According to r²SCAN+U, MoO2 (Fm-3m) has a CV at 50 K of 2.7 J/(mol K), a CV at 100 K of 14.1 J/(mol K), a CV at 200 K of 37.8 J/(mol K), a CV at 298 K of 52.5 J/(mol K), a CV at 600 K of 68.1 J/(mol K) and a CV at 1000 K of 72.3 J/(mol K). Experiment gives MoO2 (P21/c) a heat capacity of 55.98 J/(mol K) (298 K).
At the r²SCAN+rVV10 level, Ba2Al (I4/mmm) shows an E above hull of 62 meV/atom, a cohesion energy of 2.85 eV/atom, a Fermi-level density of states of 0.60 per eV per atom, a γ_bare of 4.26 mJ/(mol K²) and a density ρ of 3.73 g/cm³.
At the harmonic phonons in HSE06 (as a correction to r²SCAN's) level, AgFSrTe (#129) shows a vibrational entropy at 298 K (HSE06) of 167.6 J/(mol K), a heat capacity at 298 K in the harmonic approximation (HSE06) of 96.0 J/(mol K), an ω_upper/ω_lower of the lowest phonon gap (HSE06, 1 if none) of 1.09, a HSE06 hybrid-functional frequency of the top Gamma-point mode excluding the LO shift of 254 cm⁻¹, a HSE06 most negative phonon frequency (0 if no imaginary modes) of 0 cm⁻¹ and a lowest zone-center optical phonon frequency (HSE06, imaginary shown as negative) of 54 cm⁻¹.
According to r²SCAN, Ni4Sn2YZn (#166) has an E above hull of 91 meV/atom, a cohesion energy of 4.15 eV/atom, a Fermi-level density of states of 0.55 per eV per atom, a γ_bare of 10.40 mJ/(mol K²), a density ρ of 8.21 g/cm³ and a formation energy with SOC of -0.307 eV/atom.
According to r²SCAN, LiO6TaTe (#146) has a CV at 50 K of 16.2 J/(mol K), a CV at 100 K of 57.6 J/(mol K), a CV at 200 K of 126.0 J/(mol K), a CV at 298 K of 162.9 J/(mol K), a CV at 600 K of 204.3 J/(mol K) and a CV at 1000 K of 216.9 J/(mol K).
At the r²SCAN level, Ca3GaIn3 (#12) shows an E above hull of 43 meV/atom, a cohesion energy of 2.87 eV/atom, a Fermi-level density of states of 0.42 per eV per atom, a γ_bare of 6.86 mJ/(mol K²) and a density ρ of 4.53 g/cm³.
According to r²SCAN, Hf2Pd (#227) has an E above hull of 68 meV/atom, a cohesion energy of 6.05 eV/atom, a Fermi-level density of states of 1.04 per eV per atom, a γ_bare of 7.32 mJ/(mol K²), a density ρ of 12.88 g/cm³ and a formation energy with SOC of -0.451 eV/atom.
According to r²SCAN+U, Ni2O(SO4) (C2/m) has a CV at 50 K of 25.6 J/(mol K), a CV at 100 K of 62.4 J/(mol K), a CV at 200 K of 107.2 J/(mol K), a CV at 298 K of 135.2 J/(mol K), a CV at 600 K of 174.4 J/(mol K) and a CV at 1000 K of 189.6 J/(mol K).
At the r²SCAN level, AgAuLa2Zn4 (#38) shows an E above hull of 34 meV/atom, a cohesion energy of 2.95 eV/atom, a Fermi-level density of states of 0.59 per eV per atom, a γ_bare of 11.04 mJ/(mol K²), a density ρ of 8.47 g/cm³ and a formation energy with SOC of -0.459 eV/atom.
At the r²SCAN level, Sc5GeS5 (C2/m) shows an E above hull of 6 meV/atom, a cohesion energy of 5.50 eV/atom, a Fermi-level density of states of 0.21 per eV per atom, a γ_bare of 5.4 mJ/(mol K²) and a density ρ of 3.48 g/cm³.
At the PET-MAD, harmonic, on a structure that the potential relaxed and DFT didn't level, Si5Ti2 (#115) shows an edge ratio ν_high/ν_low of the lowest-lying vibrational band gap predicted by an ML potential (1 for a gapless spectrum) of 1, a zero-point energy from a machine-learned potential of 53.9 meV/atom and a S_vib (298 K, MLIP) of 143.5 J/(mol K).
At the r²SCAN level, InLi2Sn (#59) shows an E above hull of 9 meV/atom, a cohesion energy of 2.56 eV/atom, a Fermi-level density of states of 0.22 per eV per atom, a γ_bare of 2.04 mJ/(mol K²), a density ρ of 5.15 g/cm³ and a formation energy with SOC of -0.358 eV/atom.
At the r²SCAN level, Cu10Sb3 with Pt on 8 of 20 Cu sites and Zn on 1 of 6 Sb sites (remark: it fails the test of stability) shows an excess volume relative to the pure elements of -10.25 %, a ΔfH of -0.1600 eV/atom and an energy relative to the lowest-energy decomposition products of 0.1438 eV/atom.
At the PET-OMAD-S (machine-learned potential) level, RbTe (#55) shows a softest optical mode frequency at q = 0 (negative if unstable) of 16.98 cm⁻¹, an average linear CTE at 300 K of 43.45 10⁻⁶/K, a Gruneisen gamma at 300 K of 1.746, a Cp (300 K) of 52.66 J/(mol K) and an absolute entropy at 298.15 K of 107.76 J/(mol K).
At the r²SCAN+DMFT at 600 K with a fixed double counting level, Ni3Ga (Pm-3m) shows a magnetic-ion share of the DMFT DOS at the gap edge where that share is smaller (0 if gapless or if a wide band sets the gap) of 0.00 % and an electronic heat capacity coefficient by DMFT of 19.80 mJ/(mol K²). Experiment gives Ni3Ga (Pm-3m) a Sommerfeld coefficient of 24 mJ/(mol K²) (Cu3Au type).
According to r²SCAN, harmonic, at constant volume, IrRh3Sc4 (#229) has a harmonic phonon specific heat Cph at 298 K using the r2SCAN functional of 186.4 J/(mol K).
At the r²SCAN level, As3MnRh4Sr2 (#115) shows an E above hull of 24 meV/atom, a cohesion energy of 4.53 eV/atom, a Fermi-level density of states of 0.47 per eV per atom, a γ_bare of 11.2 mJ/(mol K²) and a density ρ of 7.78 g/cm³.
According to PBEsol+DMFT, HfSnTaTi (#99) has an electronic heat capacity coefficient of 6.536 mJ/(mol K²).
According to PBEsol+DMFT, TaV2N3 (R32) has an electronic heat capacity coefficient of 1.128 mJ/(mol K²).
According to PBEsol+DMFT, HfMo4Sc (#216) has an electronic heat capacity coefficient of 11.922 mJ/(mol K²).
At the PBEsol+DMFT level, CoIrW (#44) shows an electronic heat capacity coefficient of 13.191 mJ/(mol K²).
At the r²SCAN level, B6Fe2U (#71) shows an E above hull of 0.0 meV/atom, a cohesion energy of 6.22 eV/atom, a Fermi-level density of states of 0.53 per eV per atom, a γ_bare of 11.16 mJ/(mol K²), a density ρ of 8.65 g/cm³ and a formation energy with SOC of -0.448 eV/atom.
At the r²SCAN level, Zr5Si4 (P41212) shows an entropy of lattice vibrations at 50 K of 11.7 J/(mol K), an entropy of lattice vibrations at 100 K of 57.6 J/(mol K), an entropy of lattice vibrations at 200 K of 156.6 J/(mol K), an entropy of lattice vibrations at 298 K of 231.3 J/(mol K), an entropy of lattice vibrations at 600 K of 378.9 J/(mol K) and an entropy of lattice vibrations at 1000 K of 491.4 J/(mol K).
According to PBEsol+DMFT, ordered TiIn0.5Ga0.5 (#123) has an electronic heat capacity coefficient of 4.718 mJ/(mol K²).
According to PET-MAD, harmonic, at constant volume, on a structure that the potential relaxed and DFT didn't, N5TiZr3 (#63) has a harmonic heat capacity at 298 K by a learned potential of 171.0 J/(mol K).
According to r²SCAN+rVV10, melt-quenched amorphous Ti0.68Zr0.32O2 (remark: a learned potential made the glass) has a S_vib(300 K) of 2.09 k_B per atom and a zero-point energy per atom of 73.1 meV/atom.
According to r²SCAN, BaMg4Ge2 (P42/mnm) has an E above hull of 51 meV/atom, a cohesion energy of 2.76 eV/atom, a Fermi-level density of states of 0.36 per eV per atom, a γ_bare of 5.88 mJ/(mol K²) and a density ρ of 3.72 g/cm³.
At the PET-OMAD-S (machine-learned potential) level, AgBaP (#187) shows a softest optical mode frequency at q = 0 (negative if unstable) of 95.51 cm⁻¹, an average linear CTE at 300 K of 14.70 10⁻⁶/K, a linear thermal expansion coefficient perpendicular to the c axis at 300 K of 10.01 10⁻⁶/K, an αc at 300 K of 24.07 10⁻⁶/K, a Gruneisen gamma at 300 K of 1.438 and a Cp (300 K) of 73.35 J/(mol K).
According to PBEsol+DMFT, Pd5AuIn4 (P4/mmm) (+3% biaxial strain in the (100) plane, other dimensions held) has an electronic heat capacity coefficient of 9.08 mJ/(mol K²).
According to PBEsol+DMFT, a (100) slab of CoNi2 (#15) (d_slab = 8.0 Å) has an electronic heat capacity coefficient of 100.86 mJ/(mol K²).
According to r²SCAN, F3Rh (#167) has an average linear CTE at 300 K of 10.98 10⁻⁶/K, a Gruneisen gamma at 300 K of 0.802, a Cp (300 K) of 79.40 J/(mol K) and an absolute entropy at 298.15 K of 79.28 J/(mol K).
At the r²SCAN level, In3MgSn4 (#123) shows an E above hull of 119 meV/atom, a cohesion energy of 2.67 eV/atom, a Fermi-level density of states of 0.44 per eV per atom, a γ_bare of 8.32 mJ/(mol K²), a density ρ of 6.73 g/cm³ and a formation energy with SOC of 0.072 eV/atom.